Calculated properties

We ran r²SCAN on BaPt4Au8 [I4/mmm] and found that its imaginary dielectric function ε2 (interband only) at 0.5 eV is 55, its imaginary dielectric function ε2 (interband only) at 0.75 eV is 53, its imaginary dielectric function ε2 (interband only) at 1 eV is 38, its imaginary dielectric function ε2 (interband only) at 1.25 eV is 24, its imaginary dielectric function ε2 (interband only) at 1.5 eV is 21 and its imaginary dielectric function ε2 (interband only) at 2 eV is 15.
When Cs3Pa3US8 [R-3m] is calculated with r²SCAN+rVV10, the calculated energy gap including spin-orbit interaction is 0.00 eV.